Simulation summary

| Formula | Space group | Theory | Volume-normalized absorption cross section of a small nanosphere in water (400–700 nm) [μm²/μm³] | Volume-normalized absorption cross section of a small nanosphere in water (700–1350 nm) [μm²/μm³] |
|---|---|---|---|---|
| Al2 Mg1 Pt2 Sr1 | P-3m1 | r²SCAN | 26 | 3.2 |
| Hg2 I1 Li1 | Cmcm | r²SCAN+rVV10 | 22 | 4.5 |
| Hf1 Ir1 Zr1 | Pnma | r²SCAN | 13 | 5.0 |
| Nb2 Ni1 Rh3 | Cmmm | r²SCAN | 7.3 | 2.7 |
| Ni2 Si4 Sr1 Y1 | Amm2 | r²SCAN | 17 | 9.5 |
| Ge1 Mo1 V2 | P42/mmc | r²SCAN | 9.3 | 3.2 |
| Bi1 Sr1 Y1 | I4/mmm | r²SCAN+rVV10 | 9.9 | 7.3 |
| Mg2Pd5Te | Pbam | r²SCAN | 20 | 5.8 |
| Er1 Ge2 Pt1 | Immm | r²SCAN | 12 | 6.0 |
| Mg1 Pd5 Sc2 | Pbam | r²SCAN | 13 | 3.7 |
| La3MgNi3 | Cmcm | r²SCAN | 15 | 5.1 |
| Au1 Rh2 Se4 | Fd-3m | r²SCAN | 14 | 4.2 |
| SrLaPt4 | F-43m | r²SCAN | 16 | 4.5 |
| YZr2Rh | Immm | r²SCAN | 16 | 4.8 |
| Ge3 Ir1 La2 | P6/mmm | r²SCAN | 15 | 5.6 |
| Cu2 Se1 | C2/m | r²SCAN+rVV10 | 15 | 3.2 |